First-principles data

CaSnTeO6 (P312, #149) | r2SCAN | shear modulus: 54.9 GPa | Young's modulus: 141 GPa | Poisson ratio: 0.28 | density: 5.25 g/cm³ | hydrostatic bulk modulus: 94.8 GPa | universal anisotropy index: 0.82
C18H48Ge4Si (R3, #146) | r2SCAN+rVV10 | mean Bader basin volume (Ge): 17.1 Å³ | mean Bader basin volume (Si): 7.4 Å³ | mean Bader basin volume (C): 11.4 Å³ | mean Bader basin volume (H): 7.2 Å³
BaCaAsF (P4/nmm, #129) | PBEsol (remark: without LO-TO splitting) | highest zone-center phonon frequency: 255 cm⁻¹
diamond (carbon), substitutional Al complexed with substitutional As | HSE06 (remark: at or just beyond a band edge in HSE06) | transition level above valence band (0/-2): 5.38 eV | transition level below conduction band (0/-2): -0.07 eV